V3Si5C8 in P3m1
functional: DFT (PBEsol)
unit-cell volume (16 atoms): 172.0 Å³

Rb2TiSb2 in Ibam, orthorhombic
functional: r²SCAN+rVV10
volume of the unit cell: 799.2 Å³
number of atoms in the cell: 20
volume per atom: 39.96 Å³

BaTiO3 in I4/m
functional: DFT (PBEsol)
cell volume V (Z = 8): 602.0 Å³
volume per atom: 15.05 Å³

Ni3Ag2Bi in P-6m2, hexagonal
functional: DFT (PBEsol)
unit cell volume: 98.83 Å³
number of formula units Z: 1

MoCrO6 in Pm, monoclinic
functional: PBE+D3(BJ)
unit cell volume: 119.4 Å³
number of formula units Z: 1

K2BeGeS4 in I-42m, tetragonal
functional: r²SCAN+rVV10
conventional cell volume: 342.7 Å³
number of atoms in the cell: 16

Fe7Al12 in P-1
functional: DFT (r2SCAN)
volume of the conventional unit cell: 257.4 Å³
number of formula units Z: 1

Au4Al in P213
functional: DFT (r2SCAN)
volume of the unit cell: 339.7 Å³
number of atoms in the cell: 20

Hg4SSe3 in P3m1, trigonal
functional: r²SCAN+rVV10
unit cell volume: 227.1 Å³
number of formula units Z: 1

SrMn3O6 in C2, monoclinic
functional: DFT (r2SCAN)
volume of the conventional unit cell: 265.4 Å³
number of atoms in the cell: 20

rutile VO2
functional: DFT (LDA)
cell volume V (6 atoms): 56.30 Å³
volume per atom: 9.384 Å³

RbTlGeCl5Br in Imm2
functional: PET-OMAD-S (machine-learned potential)
unit cell volume (18 atoms): 482.1 Å³